Computed values

r²SCAN with HSE06 band edges run on calcium cyanamide (#166), interstitial Ca (remark: further charges may be stable) finished: zero phonon line (hole capture at charge +1) = 2.49 eV, relaxation energy (hole capture at charge +1) = 0.68 eV, mean phonon energy (hole capture at charge +1) = 76 meV, lower bound on the Huang Rhys factor (hole capture at charge +1) = 9.0, classical barrier to nonradiative capture (hole capture at charge +1) = 1.19 eV, emission peak if radiative (hole capture at charge +1) = 1.80 eV
r²SCAN+rVV10 with HSE06 band edges run on aluminum selenide (#9), interstitial Se finished: zero phonon line (hole capture at charge -2) = 2.11 eV, relaxation energy (hole capture at charge -2) = 0.70 eV, emission peak if radiative (hole capture at charge -2) = 1.41 eV, emission width at 300 K (hole capture at charge -2) = 0.46 eV
r²SCAN+rVV10 with HSE06 band edges run on Hg3Se2Cl2 (I213), Se on Hg's site (remark: further charges may be stable) finished: zero phonon line (electron capture at charge +1) = 1.63 eV, relaxation energy (electron capture at charge +1) = 0.76 eV, mean phonon energy (electron capture at charge +1) = 14 meV, classical barrier to nonradiative capture (electron capture at charge +1) = 0.25 eV, emission peak if radiative (electron capture at charge +1) = 0.88 eV, emission width at 300 K (electron capture at charge +1) = 0.47 eV
r²SCAN with HSE06 band edges run on AlSnSbO6 (P-31c), Mn on Sn's site (remark: further charges may be stable) finished: zero phonon line (hole capture at charge -1) = 2.50 eV, relaxation energy (hole capture at charge -1) = 0.96 eV, mean phonon energy (hole capture at charge -1) = 69 meV, lower bound on the Huang Rhys factor (hole capture at charge -1) = 13.9, classical barrier to nonradiative capture (hole capture at charge -1) = 0.62 eV, emission peak if radiative (hole capture at charge -1) = 1.54 eV
r²SCAN+rVV10 with HSE06 band edges run on Ag3K3As2 (#166), substitutional Gd on the Ag site finished: zero phonon line (hole capture at charge 0) = 1.14 eV, relaxation energy (hole capture at charge 0) = 0.14 eV, emission peak if radiative (hole capture at charge 0) = 1.00 eV, emission width at 300 K (hole capture at charge 0) = 0.20 eV
r²SCAN with HSE06 band edges run on BaMgO2 (Cmcm), Ba on Mg's site finished: zero phonon line (electron capture at charge +1) = 3.45 eV, relaxation energy (electron capture at charge +1) = 0.85 eV, mean phonon energy (electron capture at charge +1) = 48 meV, lower bound on the Huang Rhys factor (electron capture at charge +1) = 17.5, classical barrier to nonradiative capture (electron capture at charge +1) = 2.00 eV, emission peak if radiative (electron capture at charge +1) = 2.60 eV
r²SCAN with HSE06 band edges run on delta-strontium metasilicate, Si vacancy, atomic position 2i: 0.38, 0.66, 0.71 (remark: further charges may be stable) finished: zero phonon line (electron capture at charge -1) = 3.17 eV, relaxation energy (electron capture at charge -1) = 1.67 eV, mean phonon energy (electron capture at charge -1) = 81 meV, classical barrier to nonradiative capture (electron capture at charge -1) = 0.33 eV, emission peak if radiative (electron capture at charge -1) = 1.50 eV, emission width at 300 K (electron capture at charge -1) = 0.90 eV
HSE run on Ga7ScN8 (#8), substitutional C on the N site, on the 2a site, fractional coordinates 0.69, 0, 0.0 (remark: further charges may be stable) finished: zero phonon line (electron capture at charge 0) = 2.38 eV, relaxation energy (electron capture at charge 0) = 0.57 eV, mean phonon energy (electron capture at charge 0) = 60 meV, lower bound on the Huang Rhys factor (electron capture at charge 0) = 9.5, classical barrier to nonradiative capture (electron capture at charge 0) = 1.43 eV, emission peak if radiative (electron capture at charge 0) = 1.81 eV
r²SCAN with HSE06 band edges run on pyrite-type ruthenium ditelluride, substitutional O on the Te site (remark: further charges may be stable) finished: zero phonon line (electron capture at charge +2) = 0.38 eV, relaxation energy (electron capture at charge +2) = 0.21 eV, mean phonon energy (electron capture at charge +2) = 27 meV, lower bound on the Huang Rhys factor (electron capture at charge +2) = 7.6, classical barrier to nonradiative capture (electron capture at charge +2) = 0.04 eV
r²SCAN with HSE06 band edges run on Sn2ZnO5 (#63), Sn vacancy (remark: further charges may be stable) finished: zero phonon line (hole capture at charge -1) = 1.92 eV, classical barrier to nonradiative capture (hole capture at charge -1) = 0.01 eV
HSE run on Lu4Ba3O9 (#146), O vacancy, Wyckoff position 9b at (0.0, 0.54, 0.58) (remark: further charges may be stable) finished: zero phonon line (hole capture at charge +1) = 3.17 eV, relaxation energy (hole capture at charge +1) = 1.06 eV, mean phonon energy (hole capture at charge +1) = 37 meV, lower bound on the Huang Rhys factor (hole capture at charge +1) = 28.6, classical barrier to nonradiative capture (hole capture at charge +1) = 1.05 eV, emission peak if radiative (hole capture at charge +1) = 2.11 eV
r²SCAN with HSE06 band edges run on ZnMg2S3 (#9), substitutional Li on the Zn site (remark: further charges may be stable) finished: zero phonon line (electron capture at charge 0) = 3.09 eV, relaxation energy (electron capture at charge 0) = 0.67 eV, mean phonon energy (electron capture at charge 0) = 33 meV, lower bound on the Huang Rhys factor (electron capture at charge 0) = 20.4, classical barrier to nonradiative capture (electron capture at charge 0) = 2.16 eV, emission peak if radiative (electron capture at charge 0) = 2.41 eV
r²SCAN+rVV10 with HSE06 band edges run on monoclinic arsenic triselenide, Co at an interstitial site finished: zero phonon line (hole capture at charge -1) = 1.12 eV, relaxation energy (hole capture at charge -1) = 0.26 eV, mean phonon energy (hole capture at charge -1) = 19 meV, lower bound on the Huang Rhys factor (hole capture at charge -1) = 13.9, classical barrier to nonradiative capture (hole capture at charge -1) = 0.71 eV, emission peak if radiative (hole capture at charge -1) = 0.86 eV
HSE run on orthorhombic strontium hafnate (#62), substitutional Ce on the Sr site (remark: further charges may be stable) finished: zero phonon line (electron capture at charge +2) = 4.08 eV, relaxation energy (electron capture at charge +2) = 1.23 eV, mean phonon energy (electron capture at charge +2) = 61 meV, lower bound on the Huang Rhys factor (electron capture at charge +2) = 20.1, classical barrier to nonradiative capture (electron capture at charge +2) = 1.65 eV, emission peak if radiative (electron capture at charge +2) = 2.85 eV
DD-RSH-CAM run on diamond (carbon), Br at a substitutional site finished: zero phonon line (hole capture at charge 0) = 3.21 eV, relaxation energy (hole capture at charge 0) = 0.60 eV, mean phonon energy (hole capture at charge 0) = 78 meV, lower bound on the Huang Rhys factor (hole capture at charge 0) = 7.7, classical barrier to nonradiative capture (hole capture at charge 0) = 2.82 eV, emission peak if radiative (hole capture at charge 0) = 2.60 eV
r²SCAN with HSE06 band edges run on Ca2TiO4 (Pnma), O vacancy, site 4c at 0.05 0.25 0.72 (remark: further charges may be stable) finished: zero phonon line (hole capture at charge +1) = 3.04 eV, relaxation energy (hole capture at charge +1) = 2.21 eV, mean phonon energy (hole capture at charge +1) = 35 meV, lower bound on the Huang Rhys factor (hole capture at charge +1) = 63.2, classical barrier to nonradiative capture (hole capture at charge +1) = 0.08 eV
r²SCAN with HSE06 band edges run on PZT 50/50 (#160), substitutional F on the O site, Wyckoff position 9b at (0.17, 0.83, 0.29) (remark: further charges may be stable) finished: zero phonon line (hole capture at charge 0) = 3.26 eV, relaxation energy (hole capture at charge 0) = 0.80 eV, mean phonon energy (hole capture at charge 0) = 79 meV, classical barrier to nonradiative capture (hole capture at charge 0) = 1.87 eV, emission peak if radiative (hole capture at charge 0) = 2.45 eV, emission width at 300 K (hole capture at charge 0) = 0.62 eV
r²SCAN+rVV10 with HSE06 band edges run on ZnAlSbTe (R3m), Al vacancy (remark: further charges may be stable) finished: zero phonon line (hole capture at charge -3) = 1.30 eV, relaxation energy (hole capture at charge -3) = 0.17 eV, mean phonon energy (hole capture at charge -3) = 22 meV, lower bound on the Huang Rhys factor (hole capture at charge -3) = 7.7, classical barrier to nonradiative capture (hole capture at charge -3) = 1.87 eV, emission peak if radiative (hole capture at charge -3) = 1.13 eV
r²SCAN with HSE06 band edges run on Zn2Ti3O8 (P4332), Zn vacancy (remark: further charges may be stable) finished: zero phonon line (electron capture at charge +2) = 2.72 eV
r²SCAN with HSE06 band edges run on IrSbP (#14), Ir vacancy (remark: further charges may be stable) finished: zero phonon line (hole capture at charge -1) = 0.77 eV, relaxation energy (hole capture at charge -1) = 0.11 eV, mean phonon energy (hole capture at charge -1) = 26 meV, lower bound on the Huang Rhys factor (hole capture at charge -1) = 4.3, classical barrier to nonradiative capture (hole capture at charge -1) = 0.96 eV, emission peak if radiative (hole capture at charge -1) = 0.66 eV
r²SCAN with HSE06 band edges run on ScBaRbSi3O9 (#14), substitutional Sr on the Rb site (remark: further charges may be stable) finished: zero phonon line (hole capture at charge 0) = 5.33 eV, relaxation energy (hole capture at charge 0) = 0.86 eV, mean phonon energy (hole capture at charge 0) = 64 meV, lower bound on the Huang Rhys factor (hole capture at charge 0) = 13.3, classical barrier to nonradiative capture (hole capture at charge 0) = 5.86 eV, emission peak if radiative (hole capture at charge 0) = 4.48 eV
r²SCAN with HSE06 band edges run on barium tellurite (#11), substitutional N on the O site, Wyck. 2e, frac. coords [0.85, 0.25, 0.89] (remark: further charges may be stable) finished: zero phonon line (electron capture at charge 0) = 1.95 eV, relaxation energy (electron capture at charge 0) = 0.79 eV, mean phonon energy (electron capture at charge 0) = 44 meV, lower bound on the Huang Rhys factor (electron capture at charge 0) = 18.1, classical barrier to nonradiative capture (electron capture at charge 0) = 0.42 eV, emission peak if radiative (electron capture at charge 0) = 1.16 eV
r²SCAN with HSE06 band edges run on ordered inverse spinel zinc orthostannate (#91), O vacancy, Wyckoff 8d, x = 0.01, y = 0.26, z = 0.76 (remark: further charges may be stable) finished: zero phonon line (hole capture at charge +1) = 2.26 eV, relaxation energy (hole capture at charge +1) = 1.11 eV, mean phonon energy (hole capture at charge +1) = 42 meV, lower bound on the Huang Rhys factor (hole capture at charge +1) = 26.4, classical barrier to nonradiative capture (hole capture at charge +1) = 0.29 eV, emission peak if radiative (hole capture at charge +1) = 1.14 eV
r²SCAN with HSE06 band edges run on Ga2InN3 (#36), substitutional C on the N site, on the 4a site, fractional coordinates 0, 0.19, 0.59 finished: zero phonon line (electron capture at charge 0) = 1.17 eV, relaxation energy (electron capture at charge 0) = 0.41 eV, mean phonon energy (electron capture at charge 0) = 54 meV, lower bound on the Huang Rhys factor (electron capture at charge 0) = 7.6, classical barrier to nonradiative capture (electron capture at charge 0) = 0.35 eV, emission peak if radiative (electron capture at charge 0) = 0.76 eV